{"formula": "monoclinic TiLuO₃I", "sg": "C2/m", "xc": "r²SCAN+rVV10", "cell volume (Z = 4) [Å³]": 442.3}